{"compound": "tetragonal perovskite BTO", "system": "Hf_Ba defect", "method": "r2SCAN with HSE06 band edges", "remark": "further charges may be stable; By its imaginary polar vibration the perfect crystal would distort at 0 K, and these numbers are for the undistorted form", "(1+/2+) level's depth below the conduction band minimum [eV]": 0.00, "(0/1+) level's depth below the conduction band minimum [eV]": 0.00}
{"compound": "MgInVCl6", "space_group": "C2", "method": "r2SCAN+U+rVV10", "vanadium site moment [μB]": 1.77}